fluorite TbO₂ by PET-OMat (a learned potential that was trained on PBE), at its own relaxed structure and not DFT's (remark: in space group I4/mmm) → unit cell volume 163.3 Å³, number of atoms in the cell 12
Li₂Al₅Sn in P4/mmm, #123 by r2SCAN → unit cell volume 138.7 Å³, number of formula units Z 1
rutile (TiO₂) by WC → unit cell volume (Z = 2) 62.07 Å³
ScWB₃ in Cmcm, #63 by r2SCAN → unit cell volume 198.6 Å³, number of atoms in the cell 20, volume per atom 9.930 Å³
Nb4Ir4Ga2BiSb in I-4 by r2SCAN → unit cell volume 462.0 Å³, number of atoms in the cell 24
Hf₂MoPb in P4/mmm, #123 by r2SCAN → unit cell volume (Z = 1) 81.26 Å³
SnGe₇As₈Se₈ in P2, #3 by rVV10 → unit cell volume 651.2 Å³, number of formula units Z 1
hexagonal Laves phase MgIr₂ by r2SCAN → unit cell volume (Z = 4) 193.9 Å³
ScCoSi in Pnma, #62 by PBEsol → unit cell volume 169.8 Å³, number of atoms in the cell 12
WMo in Cmme, #67 by PBE → unit cell volume 128.4 Å³, number of formula units Z 4, volume per atom 16.05 Å³
MgTlSb in P4/nmm, #129 by r2SCAN → unit cell volume (6 atoms) 178.4 Å³, volume per atom 29.73 Å³
Mo₂O₅ in I4₁/amd, #141 by r2SCAN → unit cell volume (Z = 4) 359.8 Å³